compound, space group, theory, result
stannite Cu2ZnSiTe4, I-42m, r2SCAN, mh* along the heaviest direction 0.44 m_e; hole density-of-states effective mass 0.98 m_e; energy separation between the highest and second-highest valence bands at the VBM k-point 0.00 eV; minimum VB1–VB2 splitting over states near the VBM 0.00 eV; electron Fermi surface complexity factor 2.0
monoclinic CuPt2S4, #10, r2SCAN, mh* along the heaviest direction 1.908 m_e; energy separation between the highest and second-highest valence bands at the VBM k-point 0.90 eV; average effective mass of the heavier carrier 0.77 m_e
Tl2Sn2S3, C2/c, r2SCAN, mh* along the heaviest direction 6.12 m_e; hole density-of-states effective mass 1.77 m_e; energy separation between the highest and second-highest valence bands at the VBM k-point 0.57 eV; minimum VB1–VB2 splitting over states near the VBM 0.00 eV; highest conduction- or valence-band effective mass m* in any direction 6.12 m_e
NaPbOCl, P4/nmm, r²SCAN+rVV10, mh* along the heaviest direction 7.18 m_e; energy separation between the highest and second-highest valence bands at the VBM k-point 1.04 eV; minimum energy separation to the next conduction band for states near the CBM 0.28 eV; minimum VB1–VB2 splitting over states near the VBM 0.65 eV; average in-plane electron effective mass 0.42 m_e